First-principles data

compound & space group & method & absorptive part ε2 of the interband dielectric function averaged from 800 to 2500 nm \\
\hline
Hf2Pd3 & Cmcm & DFT-r2SCAN & 28 \\
CuPt14W & P4/mmm & DFT-r2SCAN & 82 \\
ScHf3Sn2C2 & P3m1 & DFT-r2SCAN & 26 \\
Ga2Ge2Sr & Pnma & DFT-r2SCAN & 10 \\
Pd7AuAs2 & I4/mmm & DFT-r2SCAN & 34 \\
AuCa4InN2 & Amm2 & DFT-r2SCAN & 15 \\
AuPtSb & C2/m & DFT-r2SCAN & 53 \\
AgPdZn2 & P4/mmm & DFT-r2SCAN & 12 \\
C2PtTi3 & P6_3/mmc & DFT-r2SCAN & 31 \\
Ge7Rh5 & I4mm & DFT-r2SCAN & 30 \\
rammelsbergite (As2Ni) & - & DFT-r2SCAN & 23 \\
AsB2GeNb4 & P-6m2 & DFT-r2SCAN & 28 \\
ZrTaNb & Imma & DFT-r2SCAN & 43 \\
BaMgSi2Zn & I-4m2 & DFT-r2SCAN & 12 \\
GaMoRu2 & P4/mmm & DFT-r2SCAN & 21 \\
Cu4Si4Zr3 & Immm & DFT-r2SCAN & 23 \\
PdRhTe3 & Cmc21 & DFT-r2SCAN & 29 \\
In3Ni5Sn2 & Cmcm & DFT-r2SCAN & 27 \\
AgAu2Mg & Pmmn & DFT-r2SCAN & 40 \\
Cu4Pd8Sr & I4/mmm & DFT-r2SCAN & 37 \\
PSc2Tl & R-3m & DFT-r2SCAN & 16 \\
B2C4Pa3 & Immm & DFT-r2SCAN & 21 \\
Au6MgSb & P4/mmm & DFT-r2SCAN & 49 \\
Ge2ScZr2 & P4/mbm & DFT-r2SCAN & 30 \\
AlInScZr & P4mm & DFT-r2SCAN & 30 \\
Mn5Co4Ru & P4/mmm & DFT-r2SCAN & 36 \\
La3Si5 & P-62c & DFT-r2SCAN & 27 \\
HfPdPt & P-3m1 & DFT-r2SCAN & 24 \\
MnRh3Ga4 & P4/mmm & DFT-r2SCAN & 33 \\
InIrLa & P-62m & DFT-r2SCAN & 39 \\
V4WIr5 & P4/mmm & DFT-r2SCAN & 25 \\
ZrTaRh2 & Amm2 & DFT-r2SCAN & 37 \\